Formula & Symmetry & Case & Theory & Remark & Electron band mass [mₑ] \\
\hline
triclinic Li2HAsS4 & P1, #1 & - & GAM & - & 1.12 \\
RbUOS2 & P21/m & - & r²SCAN+rVV10 & - & 32.00 \\
cubic Rb3CrF6 & Fm-3m, #225 & - & r²SCAN+U & - & 4.90 \\
C8H5ClN4 & P-1 & at 4.5 GPa & vdW-DF3-opt2 & doubtful: the cell isn't fully relaxed & 1.10 \\
monoclinic In3Al3Se2Te4 & Cm, #8 & - & OFR2 & doubtful & 0.30 \\
monoclinic ScBrI2 & P21/m, #11 & - & r²SCAN+D3(BJ) & - & 1.09 \\
rhombohedral CaLa2SiO6 & R-3, #148 & - & DFT (PBEsol) & - & 2.58 \\
rhombohedral Na4CePu3S8 & R-3m, #166 & - & DFT (r2SCAN) & - & 16.00 \\
KSrSb & P4/nmm & - & DFT (PBEsol) & - & 0.22 \\
trigonal Cd3HgZn2Te6 & P3m1, #156 & - & DFT (PBEsol) & - & 0.04 \\
orthorhombic CuHSe & Ama2, #40 & - & optB88-vdW & - & 0.22 \\
rhombohedral La2NiCoO6 & R-3, #148 & - & r²SCAN+U & - & 1.10 \\
orthorhombic Ba5Ru3O12 & Pnma, #62 & - & DFT (r2SCAN) & - & 12.00 \\
rhombohedral RbZn2(BO3)Cl2 & R32, #155 & - & DFT (r2SCAN) & - & 0.51 \\
rhombohedral Pb2Zn2SSe3 & R3m, #160 & - & optB88-vdW & - & 0.69 \\
triclinic C12H12ClFN2O3 & P-1, #2 & - & r²SCAN+rVV10 & - & 9.90 \\